Computed values

With SCAN, we obtain for Ag12InSn3 [P4/mmm, no. 123] a density of states within about 0.4 eV of the Fermi energy of 0.313 states/eV per atom.
With LDA, we obtain for a neutral interstitial hydrogen atom in WPt2Ni2 [C2/m, no. 12] (30 atoms per supercell) a density of states within about 0.4 eV of the Fermi energy of 0.802 states/eV per atom.
Calculations on Pb3GeSi10 [R3m, no. 160] with PBEsol yield a density of states within about 0.4 eV of the Fermi energy of 0.167 states/eV per atom.
Calculations on Sc6ZnIn [P4/mmm, no. 123] with r2SCAN yield a density of states within about 0.4 eV of the Fermi energy of 1.321 states/eV per atom.